Calculated properties

| Crystal | Space group | Case | experiment | Method | Remark | Result |
|---|---|---|---|---|---|---|
| Ir2In2B | Immm, orthorhombic | at a pressure of 3 GPa | - | r²SCAN | - | lowest optical phonon at the zone centre (negative if imaginary) 80.25 cm⁻¹ |
| C4N6 | Cmce, orthorhombic | at a pressure of 6 GPa | - | MACE-MPA-0+D3(BJ) (machine-learned potential) | doubtful: it relaxed to a cell whose proportions differ from the given one's by over 8% | lowest optical phonon at the zone centre (negative if imaginary) -51.89 cm⁻¹ |
| TiSi | P4/mmm | - | - | PET-MAD-S 1.6 (machine-learned potential) | - | lowest optical phonon at the zone centre (negative if imaginary) 220.8 cm⁻¹ |
| zinc-blende aluminium phosphide | - | +3% isotropic strain within the (111) plane | unstrained AlP (cubic, F-43m): electronic permittivity 7.4, thermal conductivity 92 W/(m K); unstrained AlP (sphalerite, F-43m): thermal conductivity 92 W/(m K) (300 K) | GGA-PBEsol | - | lowest optical phonon at the zone centre (negative if imaginary) 405.6 cm⁻¹; mean electronic relative permittivity 8.443; mean lattice thermal conductivity at 300 K 73.94 W/(m K); lattice thermal conductivity across the c axis at 300 K 72.23 W/(m K); lattice thermal conductivity along the c axis at 300 K 77.35 W/(m K); mean lattice thermal conductivity at 300 K with a single isotope of each element 73.94 W/(m K) |
| BaPdGa | P-6m2, hexagonal | - | - | vdW-DF3-opt1 | - | lowest optical phonon at the zone centre (negative if imaginary) 75.74 cm⁻¹ |
| Si5C | P3m1 | at 6 GPa | - | MACE-MPA-0 (machine-learned potential) | - | lowest optical phonon at the zone centre (negative if imaginary) 82.45 cm⁻¹ |
| ordered Si0.5Ge0.5 | P3m1, trigonal | at a pressure of 3 GPa | - | B3LYP | - | lowest optical phonon at the zone centre (negative if imaginary) 63.93 cm⁻¹ |
| In2Al2P3N | Pmm2, orthorhombic | - | - | r²SCAN | - | lowest optical phonon at the zone centre (negative if imaginary) 61.45 cm⁻¹; mean lattice thermal conductivity at 300 K 18.89 W/(m K); mean lattice thermal conductivity at 300 K with a single isotope of each element 18.92 W/(m K) |